Simulation summary

Mo2OsB2 in Pnnm by DFT (r2SCAN) => ħω_p 3.77 eV, RMS Fermi velocity 3.24 ×10⁵ m/s, product of resistivity and mean free path 12.6 ×10⁻¹⁶ Ω m², lowest Drude plasma frequency 3.21 eV, maximum Drude plasma frequency 4.33 eV, electrical resistivity times electron mean free path (ρ·λ) for transport along the best axis 9.57 ×10⁻¹⁶ Ω m²
LiCuPu2O2Se2 in P-4m2 by DFT (r2SCAN) => effective hole mass parallel to the ab plane 5.5 m0, hole effective mass along the c axis 12 m0
Hf3Ru2Ni in P4/mmm by optPBE-vdW (remark: doubtful: it includes the strain energy of another functional's geometry) => formation energy -0.67 eV atom⁻¹
LaNiPt2Al4 in R-3m by DFT (r2SCAN) => La 5d electron count per atom (filled states) 2.2, La 5d-band center vs. EF (occupied states) -1.81 eV, La 4f electron count per atom (filled states) 0.1, La 4f-band center vs. EF (occupied states) -1.36 eV, Ni 3d electron count per atom (filled states) 9.0, Ni 3d-band center vs. EF (occupied states) -2.24 eV
MgPdPtCu in Pmmm by DFT (r2SCAN) => interband ε2 averaged over 800–2500 nm 18
Ag2AuSn5P6 in Cm by hybrid DFT (HSE06) => calculated band gap 0.94 eV
MgPtZn in Amm2 by PET-MAD-S 1.6 (machine-learned potential) => frequency of the lowest Γ-point optical mode (negative values denote imaginary frequencies) 63.87 1/cm
In2PbF4, neutral lead-site vacancy (V_Pb) in a sheet, 28-atom simulation cell by DFT (PBEsol) (remark: doubtful: the moment doesn't fit the electron count, so bands are partly filled on this k-mesh) => net spin magnetic moment per cell 1.111 Bohr magnetons, maximum spin magnetic moment on a single atom 0.161 Bohr magnetons
BaGe4O9 in P321, neutral barium-site vacancy (V_Ba), barium chemical potential at its upper limit by DFT (r2SCAN) => ΔEf 12.19 eV
SiTe2(110) slab in Ibam, top layer Te, then Te and 2 Si, from the bulk band edges by hybrid DFT (HSE06) => surface ionization energy 5.38 eV
LaAuSb2 in P4/nmm, electrons in the conduction band by r2SCAN with spin–orbit coupling (remark: The undoped crystal's own electrons and holes change the coefficient by 10 μV/K or more up to 10²¹ per cm³ at 300 K, up to 10²¹ at 600 K and up to 10²¹ at 900 K, and the second set's often at heavier doping and lower temperature too. Those values hang on the overlap, and on giving electrons and holes the same relaxation time. r2SCAN can close a real gap. HSE06 gives these bands no gap) => thermopower S with 1e+21 carriers/cm³ at 600 K -6 uV/K
Y3NiB7 in Cmcm by DFT (r2SCAN) => imaginary part of the interband dielectric function at 3 eV 12, imaginary part of the interband dielectric function at 5 eV 7.8
CdGaSbTe in R3m by r2SCAN+rVV10 => crystal density 5.72 g cm⁻³, ΔE vs. competing phases 42 meV per atom, atomisation energy per atom 2.73 eV atom⁻¹
C14H18Cl2N2S2 in P21/c by r2SCAN+rVV10 => average QTAIM charge of C 0.10 e, average QTAIM charge of H 0.16 e, average QTAIM charge of N -1.37 e, average QTAIM charge of S 0.01 e, average QTAIM charge of Cl -0.77 e
Co6PdNi(11-20) slab in P3m1, 6.3-Å-thick slab by hybrid DFT (HSE06) => calculated band gap 0.00 eV
CaInP in P4/nmm by r2SCAN+rVV10 => shear modulus 29.2 GPa, modulus of elasticity 72.4 GPa, Poisson ratio (ν) 0.24, crystal density 4.05 g cm⁻³, bulk modulus (K) 46.5 GPa, Ranganathan–Ostoja-Starzewski anisotropy index 0.43
CoNi3Be4 in I4/mmm by DFT (r2SCAN) => net spin moment 0.00 μ_B/atom
Sc12MgCo6 in Im-3 by DFT (r2SCAN) => Curie point temperature 186 K, molecular-field ordering temperature 265 K, Weiss temperature θW 265 K
YScSi in I4/mmm by the RPA on formation and cohesion (on r2SCAN's orbitals) => energy of formation from the elements within the RPA -0.70 eV atom⁻¹, RPA cohesive energy 4.92 eV atom⁻¹
LaCdAsO in R-3m by DFT (r2SCAN) => K0 77 GPa
Hf2ZrPt4Sb4 in I-42m by DFT (r2SCAN) => ωLO,max 224 1/cm
monoclinic HfO2 in P21/c, Ca on Hf's site next to Y on Hf's site by hybrid DFT (HSE06) (remark: the host may rearrange around Ca_Hf–Y_Hf(0); the host may rearrange around Ca_Hf(0); the host may rearrange around Y_Hf(+1)) => pair binding energy (positive means attraction) for Fermi level at the host's own trapped hole's level 0.65 eV
Ba2ZnO3 in C2/c by r2SCAN+rVV10 => formation energy -2.52 eV atom⁻¹
alpha-UO3 in P-3m1 by DFT (r2SCAN) => K0 187 GPa